First-principles data

TiNbMo₅ [Fmm2], +1% uniaxial strain along [010] by r²SCAN → distance from titanium to the furthest atom in its first coordination sphere 3.305 Å, mean ε_trans -0.315 %